formula; space group; functional; remark; result
Ga1 La2 Rh1(001) surface; Amm2; RPBE; on the second side of (001), nearest to Ga and La; "RPBE activation energy for N2 dissociation from the gas phase 0.03 eV; dissociation barrier of adsorbed N2 (RPBE) 0.85 eV; ETS for N2 dissociation in RPBE 0.03 eV"
La2 Ni1 Pd1(001) surface; Amm2; RPBE; -; "RPBE activation energy for N2 dissociation from the gas phase 0.00 eV; dissociation barrier of adsorbed N2 (RPBE) 0.68 eV; non-dissociative N2 adsorption energy with the RPBE functional -0.87 eV; dissociative chemisorption energy of N2 with fragments on neighbouring sites at the RPBE level -1.74 eV"